Q: What does PET-OMat-S (machine-learned potential) give for Zn3HfSe2Br6 (P21/c)?
A: The unit cell volume is 705.4 Å³ and the number of formula units Z is 2.